Simulation summary

LiSePS (Pm) was studied in DFT-LDA, where its volume equals 18 A^3/atom.
Within r²SCAN+rVV10, YRbSeS (P63mc) is found to have a volume of 28 A^3/atom.
Ba3KSiS3 (I-43m) was studied in r2SCAN meta-GGA, where its volume equals 33 A^3/atom.
Within HSE06 hybrid DFT, Ti2YLiO6 (R3) (+1% uniaxial strain along [11-20]) is found to have a volume of 11 A^3/atom.
Within HSE06+D3, PtHf3S8 (P-3m1) is found to have a volume of 22 A^3/atom.
Within DFT (PBEsol), MoTaC2 (P-6m2) (2 + 2 superlattice) is found to have a volume of 11 A^3/atom.
In3PtPd2Ti3 (P-62m) was studied in DFT (PBEsol), where its volume equals 17 A^3/atom.
L12 IrMn3 (Pm-3m) was studied in LAK, where its volume equals 15 A^3/atom.
PbSrBr4 (P2/m) was studied in DFT-LDA, where its volume equals 32 A^3/atom.
V2TiWO8 (Cm) was studied in r2SCAN meta-GGA, where its volume equals 12 A^3/atom.
ZrIrB4 (Pbam) was studied in r2SCAN meta-GGA, where its volume equals 10 A^3/atom.
Pd4Ni4W3 (Immm) was studied in r2SCAN meta-GGA, where its volume equals 13 A^3/atom.